GGA-PBE predicts that La3ZrAs5 [P63/mcm, #193] has a mass density of 6.73 g/cm³, a signed distance to the hull of all other phases (positive above) of 39 meV/atom, a cohesive energy Ec of 5.04 eV per atom and a D(EF) of 0.27 per eV per atom.
EAM (force field) gives Ti2CuAl [I4/mmm, #139] a minimum optical phonon frequency ω_min at the Γ point (imaginary modes negative) of 159.8 cm-1.
r²SCAN+D4 gives SiHBr3 [P63, #173] a mass density of 2.96 g/cm³.
r²SCAN predicts that Rb2PtBr4 [P4/mmm] has a main component Vzz of the bromine EFG tensor of 40.65 10²¹ V/m², a field-gradient asymmetry (Vxx − Vyy)/Vzz at the Br nucleus of 0.14, a NQR transition frequency ν(⁷⁹Br) of 152.2 MHz and a ⁷⁹Br nuclear quadrupole coupling constant of 303.4 MHz.
r²SCAN+rVV10 predicts that Ca2N (dicalcium nitride) [R-3m, #166] has a degree of current spin polarization (negative when minority-spin dominated) of 0.0 %, an rms Fermi velocity of 5.20 10⁵ m/s, a smallest unscreened plasma frequency for any polarisation direction of 0.90 eV, a resistivity–mean free path product of 32.2 10⁻¹⁶ Ω m², a minimum ρλ over the transport axes of 22.2 10⁻¹⁶ Ω m² and a ρ0λ along the worst transport axis of 310.8 10⁻¹⁶ Ω m².
r²SCAN+rVV10 gives SnBr2Cl4 [P1, #1] (without spin polarization) a theoretical direct gap Eg^dir of 1.31 eV.
PBEsol+DMFT at 600 K with a fixed double counting, paramagnetic predicts that CoPt2S4 [Fd-3m, #227] (double counting: fixed, kelvin: 600) has a DMFT gap in the paramagnetic phase of 0.0 eV, an effective mass enhancement from dynamical mean-field theory of 1.8, a γ_DMFT per f.u. of 19.1 mJ/(mol K²), a maximum persistent local magnetic moment along one axis in the paramagnetic state (DMFT) of 0.7 μ_B and a largest equal-time local moment along one axis in DMFT of 1.61 μ_B.
GGA-PBEsol predicts that Cd2STe [R-3m] has a mean atomic volume of 23.3 Å3/atom.
GGA-PBEsol gives AuCd-type MoPt an electron-phonon mass enhancement parameter λ of 0.508 and a conduction-electron mean free path at 300 K of 5.444 nm.
RPBE predicts that a (11-20)-oriented Ga2AlN3 surface [P3m1, #156] (4.8 Å thick film) has an E_vac − E_CBM of 3.94 eV.
As measured, CuF2 (monoclinic, P21/c) has a formation enthalpy of -538.9 kJ/mol (298 K). r²SCAN predicts that CuF2 (cupric fluoride) [P21/c, #14] has an E_f of -1.81 eV per atom.
r²SCAN gives MnPtO3 [Imm2, #44] a net spin moment of 0.00 μB per atom.
When PtO2 (P-3m1) is measured, the density is 10.2 g/cm³. r²SCAN+rVV10 predicts that α-platinum(IV) oxide [P-3m1, #164] has a mass density of 11.10 g/cm³, a signed distance to the hull of all other phases (positive above) of 69 meV/atom and a cohesive energy Ec of 4.54 eV per atom.
PBEsol on HSE06 bands + spin-orbit coupling predicts that antifluorite sodium telluride has an electron mobility averaged over all directions at 300 K of 131.7 cm2/V·s, an electron mobility μe in the loading direction at T = 300 K of 131.7 cm2/V·s and an electron mobility μe at 300 K averaged over directions normal to the stress axis of 131.7 cm2/V·s.
Measurements on SiC (6H, P63mc) find a thermal conductivity of 4.9 W/(cm K) (298 K), a thermal conductivity of 490 W/(m K) (single crystal, in the basal plane, 300 K, high purity) and a thermal conductivity of 273 W/(m K) (single crystal, along c, 300 K, semi-insulating). GGA-PBEsol gives wurtzite silicon carbide (initial structure: wurtzite) a minimum optical phonon frequency ω_min at the Γ point (imaginary modes negative) of 253.3 cm-1, an average κL at 300 K of 485.0 W m⁻¹ K⁻¹, a phonon thermal conductivity perpendicular to the c-axis at 300 K of 508.2 W m⁻¹ K⁻¹, a c-axis lattice thermal conductivity at 300 K of 438.5 W m⁻¹ K⁻¹ and an isotopically pure lattice thermal conductivity κ_pure at 300 K, averaged over x, y and z of 549.2 W m⁻¹ K⁻¹.
GGA-PBEsol predicts that MgPd2Ga [Fm-3m, #225] has a mean atomic volume of 14.7 Å3/atom.